Simulation summary

Task: estimate the r2SCAN result for a self-trapped electron in ZnInGaO4 (R3m) (remark: no self-trapped carrier was found).
Answer: polaron binding energy 0.00 eV

Q: What does r²SCAN+rVV10 give for hole self-trapping in SnO (Pmn2₁, No. 31) (remark: no self-trapped carrier was found)?
A: The polaron binding energy is 0.00 eV.

Q: What does r2SCAN give for a self-trapped electron in Ca5ZnO6 (C2/m)?
A: The polaron binding energy is 0.45 eV, the trap level below the conduction band edge is 2.07 eV and the lattice deformation energy is 1.62 eV.

Task: estimate the r²SCAN+rVV10 result for a self-trapped hole in NbSe2Cl2 (P-1).
Answer: polaron binding energy 0.13 eV, trap level above the valence band edge 0.45 eV and lattice deformation energy 0.32 eV

Q: What does r2SCAN give for a self-trapped electron in Ba2SrTeO6 (R-3)?
A: The polaron binding energy is 0.79 eV, the trap level below the conduction band edge is 2.34 eV and the lattice deformation energy is 1.55 eV.

Task: estimate the r2SCAN result for a self-trapped electron in clinopyroxene CaZnGe2O6 (C2/c) (remark: no self-trapped carrier was found).
Answer: polaron binding energy 0.00 eV

Task: estimate the r2SCAN result for hole self-trapping in orthorhombic perovskite CaKF₃.
Answer: polaron binding energy 1.85 eV, trap level above the valence band edge 4.84 eV and lattice deformation energy 2.99 eV

Q: What does r2SCAN give for hole self-trapping in Al₂Cu₂TeS₃ (C2, No. 5) (remark: no self-trapped carrier was found)?
A: The polaron binding energy is 0.00 eV.